Simulation summary

Formula	Space group	System	Method	Result
In4PAs3	P-4m2	-	DFT (PBEsol)	lowest optical phonon at the zone centre (negative if imaginary) 46.45 cm⁻¹; mean lattice thermal conductivity at 300 K 21.91 W/(m K); lattice thermal conductivity across the c axis at 300 K 22.98 W/(m K); lattice thermal conductivity along the c axis at 300 K 19.79 W/(m K); mean lattice thermal conductivity at 300 K with a single isotope of each element 21.95 W/(m K)
AlAsS3Se	P1	-	r2SCAN meta-GGA	lowest optical phonon at the zone centre (negative if imaginary) 72.86 cm⁻¹; mean electronic relative permittivity 5.368; long-wavelength refractive index (mean over directions) 2.317
Rb2PbF2Cl2	I4/mmm	-	DFT (PBEsol)	lowest optical phonon at the zone centre (negative if imaginary) -50.77 cm⁻¹; mean electronic relative permittivity 2.887; long-wavelength refractive index (mean over directions) 1.699; birefringence (extraordinary less ordinary index) 0.088
cubic antiperovskite Sr3SnO	-	-1.6% uniaxial strain along [001]	MACE-MPA-0+D3(BJ) (machine-learned potential)	lowest optical phonon at the zone centre (negative if imaginary) 76.41 cm⁻¹
FrNa2AsS4	I-42m	+0.75% biaxial strain in the (100) plane	DFT (PBEsol)	lowest optical phonon at the zone centre (negative if imaginary) 40.89 cm⁻¹; mean electronic relative permittivity 3.956; long-wavelength refractive index (mean over directions) 1.989
HfZr2PbO8	I-42m	at 2.5 GPa	r2SCAN meta-GGA	lowest optical phonon at the zone centre (negative if imaginary) 48.87 cm⁻¹; mean electronic relative permittivity 5.397; long-wavelength refractive index (mean over directions) 2.323; birefringence (extraordinary less ordinary index) -0.146
CuSbS	Pmn21	-	DFT-LDA	lowest optical phonon at the zone centre (negative if imaginary) 62.88 cm⁻¹
TaNbWMo	I4/mmm	-1.5% biaxial strain in the (001) plane, other dimensions held	DFT (PBEsol)	lowest optical phonon at the zone centre (negative if imaginary) 128.2 cm⁻¹
SiC	Pnnm	at 9 GPa	DFT (PBEsol)	lowest optical phonon at the zone centre (negative if imaginary) 178.8 cm⁻¹
Mn2InGa	P4/mmm	on the lattice of Ti2InGa	HSE06 hybrid DFT	lowest optical phonon at the zone centre (negative if imaginary) 80.68 cm⁻¹
SrGeF6	R-3m	-	PET-MAD-S 1.6+D3(BJ) (machine-learned potential)	lowest optical phonon at the zone centre (negative if imaginary) -68.18 cm⁻¹
Cd3Sn3S2Se4	P-3m1	on the lattice of Pb3Sn3S2Se4	DFT (PBEsol)	lowest optical phonon at the zone centre (negative if imaginary) -82.04 cm⁻¹
In2BiSbSe4	P2/m	-	DFT-LDA	lowest optical phonon at the zone centre (negative if imaginary) 46.05 cm⁻¹
AuAlSe2	I-42d	on the lattice of AgAlSe2	r2SCAN meta-GGA	lowest optical phonon at the zone centre (negative if imaginary) -32.56 cm⁻¹
AgCd2GaTe4	I-42m	-	HSE06 hybrid DFT	lowest optical phonon at the zone centre (negative if imaginary) 35.29 cm⁻¹
LaAuGa2	R-3m	-3% biaxial strain in the (0001) plane	r2SCAN meta-GGA	lowest optical phonon at the zone centre (negative if imaginary) 76.14 cm⁻¹
InAl2P2Sb	I-4m2	-	PET-OMat-S (machine-learned potential)	lowest optical phonon at the zone centre (negative if imaginary) 67.95 cm⁻¹; mean lattice thermal conductivity at 300 K 23.16 W/(m K); lattice thermal conductivity across the c axis at 300 K 26.83 W/(m K); mean lattice thermal conductivity at 300 K with a single isotope of each element 23.42 W/(m K)
W6GeSi2	P-62m	-	DFT (PBEsol)	lowest optical phonon at the zone centre (negative if imaginary) 42.12 cm⁻¹
TiRh5	Cmmm	-	PET-MAD-S 1.6 (machine-learned potential)	lowest optical phonon at the zone centre (negative if imaginary) 130.7 cm⁻¹
Ti6Mn3Al2Tl	Cmmm	on the lattice of Ti6Mn3TlIn2	r2SCAN meta-GGA	lowest optical phonon at the zone centre (negative if imaginary) 88.75 cm⁻¹
LaH2Br	R-3m	at 1.5 GPa	rVV10	lowest optical phonon at the zone centre (negative if imaginary) 46.45 cm⁻¹
Ta4Mo3	I4mm	-	PET-OMAD-S (machine-learned potential)	lowest optical phonon at the zone centre (negative if imaginary) 58.63 cm⁻¹
InAl3P4	I-42m	-	r2SCAN meta-GGA	lowest optical phonon at the zone centre (negative if imaginary) 113.2 cm⁻¹; mean lattice thermal conductivity at 300 K 30.47 W/(m K); lattice thermal conductivity across the c axis at 300 K 31.46 W/(m K); lattice thermal conductivity along the c axis at 300 K 28.47 W/(m K); mean lattice thermal conductivity at 300 K with a single isotope of each element 30.55 W/(m K)
MgHgZn2Te4	P3m1	-3% biaxial strain in the (0001) plane, other dimensions held	r2SCAN meta-GGA	lowest optical phonon at the zone centre (negative if imaginary) 20.58 cm⁻¹